Simulation summary

Formula	Symmetry	Case	Functional	Remark	Result
hexagonal ZnAg6Al	#187	-	PBEsol	-	lowest optical-branch frequency at the BZ center (negative for an imaginary mode) 40.97 cm-1; basal-plane resistivity due to electron-phonon scattering at 300 K 6.973 μΩ·cm; phonon-limited resistivity along the c axis at 300 K 4.801 μΩ·cm; total EPC strength λ 0.292; mean free path le of conduction electrons at 300 K 18.31 nm
orthorhombic silicon dioxide	#46	-	PBEsol	-	lowest optical-branch frequency at the BZ center (negative for an imaginary mode) 74.28 cm-1
trigonal platinum ditelluride	#164	under biaxial strain of -0.8% in the (0001) plane	SevenNet-0 (machine-learned potential)	-	lowest optical-branch frequency at the BZ center (negative for an imaginary mode) 75.62 cm-1
orthorhombic W4Si3Ge5	#44	at 10 GPa	PBEsol	-	lowest optical-branch frequency at the BZ center (negative for an imaginary mode) 128.1 cm-1
fluorite-type nickel disilicide	-	+3% uniaxial strain parallel to [110]	HSE06	-	lowest optical-branch frequency at the BZ center (negative for an imaginary mode) 297.0 cm-1
rhombohedral ScGa2AlN4	#166	-	PBEsol	-	lowest optical-branch frequency at the BZ center (negative for an imaginary mode) 109.6 cm-1; average high-frequency dielectric constant 7.886; polarization-averaged long-wavelength refractive index 2.808; double refraction (ne − no) -0.049
rhombohedral Si3H12GaN	#160	-	rVV10	doubtful: two programs disagree under rVV10	lowest optical-branch frequency at the BZ center (negative for an imaginary mode) -102.1 cm-1
orthorhombic Sr2IrCuN2	#47	-	optB88-vdW	-	lowest optical-branch frequency at the BZ center (negative for an imaginary mode) 71.03 cm-1
tetragonal NiPtCu8	#83	-	EAM (force field)	-	lowest optical-branch frequency at the BZ center (negative for an imaginary mode) 111.2 cm-1
orthorhombic YFO	#74	-	MACE-MPA-0 (machine-learned potential)	-	lowest optical-branch frequency at the BZ center (negative for an imaginary mode) -68.22 cm-1
LiTiTe2	P-3m1	-	PBEsol	-	lowest optical-branch frequency at the BZ center (negative for an imaginary mode) 107.5 cm-1
Hf4AuC2P	P-6m2	-	PBEsol	-	lowest optical-branch frequency at the BZ center (negative for an imaginary mode) 61.43 cm-1; basal-plane resistivity due to electron-phonon scattering at 300 K 23.19 μΩ·cm; phonon-limited resistivity along the c axis at 300 K 253.9 μΩ·cm; total EPC strength λ 0.386; mean free path le of conduction electrons at 300 K 5.870 nm
tetragonal Ag2GaBS4	#82	-	PBEsol	-	lowest optical-branch frequency at the BZ center (negative for an imaginary mode) 33.05 cm-1; average high-frequency dielectric constant 7.854; direction-averaged lattice contribution to the thermal conductivity at 300 K 1.206 W/(m K); lattice contribution to the thermal conductivity normal to the c axis at 300 K 1.278 W/(m K); Tr(κL)/3 at 300 K with zero isotopic mass variance 1.216 W/(m K); polarization-averaged long-wavelength refractive index 2.803
tetragonal K2CdSiSe4	#121	-	PBEsol	-	lowest optical-branch frequency at the BZ center (negative for an imaginary mode) 34.74 cm-1; average high-frequency dielectric constant 4.854; polarization-averaged long-wavelength refractive index 2.203
tetragonal MnPd8	#139	-	r2SCAN	-	lowest optical-branch frequency at the BZ center (negative for an imaginary mode) 119.3 cm-1
orthorhombic BaLaAgS3	#63	-3% uniaxial strain parallel to [001]	HSE06	-	lowest optical-branch frequency at the BZ center (negative for an imaginary mode) 47.01 cm-1